compound & symmetry & case & theory & energy of a vacancy of the most electronegative element [eV] & change of the net moment by a vacancy [μB] \\
\hline
Ti5VC4 & C2/m & neutral point defect Vac(C) & r²SCAN & 1.05 & 0.00 \\